Simulation summary

MgZn3S4 (space group P-43m, No. 215), temperature: 300, mass of: Mg, mass: 65.4 / Boltzmann equation in the hybrid HSE06, with Mg's mass set to 65.4 / share of the lattice thermal conductivity that is tunnelling between modes at 300 K by the Boltzmann equation in HSE06, with one element's mass changed: 1.11 % / share of the heat-carrying phonons' scattering that is by four-phonon collisions at 300 K by the Boltzmann equation in HSE06, with one element's mass changed: 17.2 % / free path beyond which half of the heat is carried at 300 K by the Boltzmann equation in HSE06, with one element's mass changed: 297.6 nm / lattice thermal conductivity along a at 300 K by the Boltzmann equation in HSE06, with one element's mass changed: 27.99 W/(m K) / lattice thermal conductivity along b at 300 K by the Boltzmann equation in HSE06, with one element's mass changed: 27.99 W/(m K) / lattice thermal conductivity along c at 300 K by the Boltzmann equation in HSE06, with one element's mass changed: 27.99 W/(m K)